At the PET-OMat-S (machine-learned potential) level, K2RhO2F (#164) shows a volume of the unit cell (6 atoms) of 86.58 Å³ and a volume per atom of 14.43 Å³. According to PET-MAD-S 1.6+D3(BJ) (machine-learned potential), tetragonal CsHF2 has a volume of the unit cell (16 atoms) of 285.5 Å³ and a volume per atom of 17.84 Å³. According to r2SCAN, LaAgZnIn (#216) has a volume of the unit cell (Z = 4) of 362.1 Å³. At the revTPSS level, cotunnite-type ThS2 shows a volume of the unit cell of 267.6 Å³ and a number of formula units Z of 4.